Crystal, Space group, Theory, Result, observed
K2MnI2Br2, C2/m, HSE06, theoretical smallest valence-to-conduction band separation at the same k-point 4.30 eV; theoretical E_g (with SOC) 4.04 eV, -
ScV2O6, Cm, r²SCAN+U, theoretical smallest valence-to-conduction band separation at the same k-point 0.99 eV, -
Cs4IrO4, I4/m, HSE06, theoretical smallest valence-to-conduction band separation at the same k-point 2.35 eV, -
ilmenite-type cobalt titanium trioxide, -, BEEF-vdW, theoretical smallest valence-to-conduction band separation at the same k-point 0.57 eV, -
Na3LiRuO5, P-1, r²SCAN, theoretical smallest valence-to-conduction band separation at the same k-point 0.27 eV, -
SnNbO4, Cm, HSEsol, theoretical smallest valence-to-conduction band separation at the same k-point 2.31 eV; theoretical E_g (with SOC) 1.92 eV; ρ 5.94 g cm⁻³; ΔE vs. competing phases 96 meV/atom, -
arsenious sulfide, Pnma, r²SCAN+rVV10, theoretical smallest valence-to-conduction band separation at the same k-point 1.37 eV, "As2S3 (phase not stated): smallest direct gap 2.8 eV (single crystal, absorption)"
Cs2ReH9, P-62m, HSE06, theoretical smallest valence-to-conduction band separation at the same k-point 6.02 eV; theoretical E_g (with SOC) 5.78 eV; theoretical spin-orbit-corrected direct band-gap energy 5.86 eV, -
Co2As2O5, P-1, HSE06, theoretical smallest valence-to-conduction band separation at the same k-point 3.87 eV, -
Li2Pb(OH)6, P2_1/c, HSE06, theoretical smallest valence-to-conduction band separation at the same k-point 4.24 eV; theoretical E_g (with SOC) 4.19 eV; theoretical spin-orbit-corrected direct band-gap energy 4.25 eV, -
CrSn3(PO4)6, R3, HSE06, theoretical smallest valence-to-conduction band separation at the same k-point 1.64 eV; theoretical E_g (with SOC) 1.63 eV; theoretical spin-orbit-corrected direct band-gap energy 1.63 eV, -
TlAgCu2Br4, I222, HSE06, theoretical smallest valence-to-conduction band separation at the same k-point 3.67 eV; theoretical E_g (with SOC) 2.94 eV; theoretical spin-orbit-corrected direct band-gap energy 3.01 eV, -